We ran r²SCAN on Cr2Co21B6 (Fm-3m) and found that its volume of the conventional unit cell (Z = 4) is 1122 Å³.
When TiMoCr2 (Fm-3m) is calculated with PET-OMat-S (machine-learned potential), the volume of the conventional unit cell (16 atoms) is 218.7 Å³.
When TaNb2Ga (P4/mmm) is calculated with MS-PBEl, the volume of the conventional unit cell is 68.07 Å³, the number of formula units Z is 1 and the volume per atom is 17.02 Å³.
When LaAgSi (I-4m2) is calculated with GGA-PBEsol, the volume of the conventional unit cell is 276.0 Å³, the number of atoms in the cell is 12 and the volume per atom is 23.00 Å³.
We ran r²SCAN on PaGeO4Br (C2/m) and found that its volume of the conventional unit cell (Z = 4) is 463.4 Å³.
When Ca2P2Se6 (P2_1/c) is calculated with r2SCAN+rVV10, the volume of the conventional unit cell (Z = 2) is 494.4 Å³ and the volume per atom is 24.72 Å³.
When Sr2AuGa (Amm2) is calculated with mBEEF, the volume of the conventional unit cell (Z = 2) is 249.7 Å³ and the volume per atom is 31.21 Å³.
When MnCuIn2 (P4/mmm) is calculated with AM05, the volume of the conventional unit cell (4 atoms) is 65.72 Å³ and the volume per atom is 16.43 Å³.
When Hf4Pt4TlInSb2 (I-4) is calculated with r2SCAN+rVV10, the volume of the conventional unit cell is 508.9 Å³ and the number of atoms in the cell is 24.
When Li2ThBr6 (P-31m) is calculated with rVV10, the volume of the conventional unit cell is 263.9 Å³, the number of atoms in the cell is 9 and the volume per atom is 29.33 Å³.
When NbTaW2 (Cmm2) is calculated with GGA-PBE, the volume of the conventional unit cell is 136.8 Å³ and the number of formula units Z is 2.
We ran r²SCAN on InAl5 (P4/mmm) and found that its volume of the conventional unit cell (Z = 1) is 105.6 Å³.